Simulation summary

[PBEsol + SOC] SrYPt₂As₂ (strontium yttrium platinum arsenide) [P6₃/mmc, No. 194]: RMS Fermi speed = 0.57 ×10⁶ m/s, Allen–Dynes logarithmically averaged phonon energy = 10 meV, Allen–Dynes root-mean-square phonon frequency ω2 = 13 meV, Eliashberg function moment 2∫ω α²F(ω) dω = 76 meV², λ-weighted median phonon energy = 9.2 meV, energy of the highest-frequency phonon mode = 30 meV
[r2SCAN meta-GGA] LuNiSi₂ (lutetium nickel silicide) [Cmcm, No. 63]: RMS Fermi speed = 0.68 ×10⁶ m/s, Allen–Dynes logarithmically averaged phonon energy = 19 meV, Allen–Dynes root-mean-square phonon frequency ω2 = 26 meV, Eliashberg function moment 2∫ω α²F(ω) dω = 260 meV², λ-weighted median phonon energy = 19 meV, energy of the highest-frequency phonon mode = 56 meV